First-principles data

formula	space group	theory	result
FePtCo	P3m1, No. 156	EAM (force field)	unit cell volume 36.89 Å³; number of atoms in the cell 3
AlS	P6<sub>3</sub>/mmc, No. 194	HSE06+D3	unit cell volume 167.2 Å³; number of atoms in the cell 8; volume per atom 20.90 Å³
Nb<sub>3</sub>Ru	Immm, No. 71	PBEsol	cell volume V 131.0 Å³; number of formula units Z 2; volume per atom 16.38 Å³
Sc3Au2Sn	Cmmm	r²SCAN	unit cell volume (Z = 2) 245.3 Å³; volume per atom 20.44 Å³
ZnSO<sub>4</sub>	I-4, No. 82	HSE06	unit cell volume 190.3 Å³; number of formula units Z 2
SnGeSi<sub>10</sub>	Pm, No. 6	PBEsol	unit cell volume (Z = 1) 255.3 Å³; volume per atom 21.28 Å³
Ni<sub>14</sub>GaP	P4/mmm, No. 123	r²SCAN	volume of the unit cell (16 atoms) 169.9 Å³
SnWS<sub>4</sub>	Cm, No. 8	SCAN+rVV10	cell volume 250.9 Å³; number of formula units Z 2
Rb2U3ZrO12	R-3m	r²SCAN	cell volume V (hexagonal axes, 54 atoms) 1005 Å³
Pt5AuIn2	I4/mmm	PBEsol	volume of the conventional unit cell (16 atoms) 258.9 Å³
MgTi<sub>2</sub>O<sub>4</sub>	P1, No. 1	r2SCAN+U	cell volume (42 atoms) 469.1 Å³
Ni<sub>16</sub>TiSi<sub>15</sub>O<sub>48</sub>	P1, No. 1	r2SCAN+U	conventional cell volume 866.4 Å³; number of formula units Z 1; volume per atom 10.83 Å³
LiCuIn<sub>2</sub>S<sub>4</sub>	I-4, No. 82	r²SCAN	unit cell volume (Z = 2) 350.7 Å³; volume per atom 21.92 Å³
AlB<sub>5</sub>P<sub>6</sub>	Cm, No. 8	PBE	volume of the unit cell 314.8 Å³; number of formula units Z 2
In<sub>14</sub>AlSb<sub>3</sub>As<sub>12</sub>	P1, No. 1	HSE06	unit-cell volume 877.8 Å³; number of formula units Z 1
Ra<sub>3</sub>SrO<sub>4</sub>	Cmmm, No. 65	optPBE-vdW	volume of the conventional unit cell (Z = 2) 358.0 Å³; volume per atom 22.37 Å³